First-principles data

HSE06 predicts that Ca<sub>2</sub>GeN<sub>4</sub>Sn (space group Pmn2<sub>1</sub>) has an electronic part of the relative permittivity (ε<sub>el</sub>) of 5.09, a refractive index of 2.26, a birefringence magnitude of 0.210, a reflectivity below the band gap of 0.149 and a clamped-ion polarisability of 16.7 Å³ per formula unit. r2SCAN+rVV10 predicts that amorphous As15S85 (remark: a learned potential made the glass) has a specific heat capacity in the harmonic approximation at 500 K of 0.618 J/g·K and a specific heat capacity in the harmonic approximation at 600 K of 0.627 J/g·K. r²SCAN predicts that LaMgNbO<sub>6</sub>Sr (space group I-4) has a mass density of 5.79 g cm⁻³. r2SCAN with HSE06 band edges predicts that Be/HfO<sub>2</sub> (remark: a learned potential made the glass; doubtful) has a p-type Schottky barrier height of 4.37 eV. HSE06 gives MgSe<sub>4</sub>SnSr (space group Fdd2) a theoretical min. direct gap of 2.85 eV, a theoretical energy gap including spin-orbit interaction of 2.75 eV and a theoretical minimum direct band gap with spin-orbit coupling of 2.75 eV. Experimentally, MgSe4SnSr (orthorhombic) has a band gap of 1.8 eV. HSE06 predicts that GaS<sub>3</sub>Sc<sub>3</sub>Se<sub>3</sub> (space group R3) has a theoretical E<sub>g</sub> (direct) of 2.310 eV. r2SCAN+rVV10 gives LiZnN (110) (F-43m) deposited on BaTiO<sub>3</sub> (11-20) (R3m) an ideal work of separation (W<sub>sep</sub>) of 1.24 J/m^2, a shortest interfacial contact distance of 1.81 Å and an interfacial dipole of 0.398 eV. r2SCAN+rVV10 predicts that C<sub>10</sub>H<sub>18</sub>Cu<sub>3</sub>N<sub>4</sub>O<sub>16</sub>P<sub>4</sub> (space group P-1) has a Pugh's ductility index (B/G) of 2.29, a speed of longitudinal sound waves of 5.38 km s⁻¹, a shear-wave speed c<sub>s</sub> of 2.83 km s⁻¹, a v<sub>m</sub> of 3.16 km s⁻¹, a θ<sub>Debye</sub> of 452 K and a κ<sub>min</sub> of 1.4 W/mK. r²SCAN predicts that As<sub>2</sub>GeSc<sub>6</sub>Se<sub>3</sub> (space group C2/m) has an elastic modulus c<sub>44</sub> of 79.0 GPa, an elastic modulus c<sub>55</sub> of 52.0 GPa, an elastic modulus c<sub>66</sub> of 48.7 GPa, an elastic modulus c<sub>15</sub> of 14.5 GPa, an elastic modulus c<sub>25</sub> of -6.8 GPa and an elastic modulus c<sub>35</sub> of -5.2 GPa. HISS+SOC predicts that AgCu<sub>2</sub>Se<sub>4</sub>V (space group P-42m) has a theoretical E<sub>g</sub> (direct) of 2.198 eV, a directional harmonic mean hole mass ⟨1/m<sub>h</sub>*⟩⁻¹ of 0.620 m0, a G<sub>H</sub> of 14.77 GPa, an E<sub>Hill</sub> of 37.54 GPa, a stiffness matrix element C11 of 60.68 GPa and a stiffness matrix element C12 of 12.89 GPa. PBEsol predicts that Mn2VS4 (space group C2/m) has a V/N of 14 Å³ per atom. r2SCAN+U gives CoGaLa<sub>2</sub>O<sub>6</sub> (space group R-3) a gallium 4s occupation number per atom of 0.4, an occupied Ga 4s band center relative to the valence band maximum of -6.39 eV, a gallium 4p occupation number per atom of 0.7, an occupied Ga 4p band center relative to the valence band maximum of -4.09 eV, an oxygen 2p occupation number per atom of 4.9 and an occupied O 2p band center relative to the valence band maximum of -2.27 eV. r²SCAN gives Hf2NbZn (space group P4/mmm) an interband ε<sub>2</sub> at 3 eV of 14 and an interband ε<sub>2</sub> at 5 eV of 8.5. HSE06 gives CdHg<sub>3</sub>STe<sub>3</sub> (space group R3m) a m<sub>e</sub>* of 0.03 m0. r²SCAN gives Eu3O4Br (space group Cmcm) an elastic modulus c<sub>44</sub> of 27.4 GPa, an elastic modulus c<sub>55</sub> of 54.3 GPa and an elastic modulus c<sub>66</sub> of 14.4 GPa. r2SCAN+rVV10 gives BaBi3 (space group Cmcm) an E<sub>form</sub> of -0.5 eV per atom.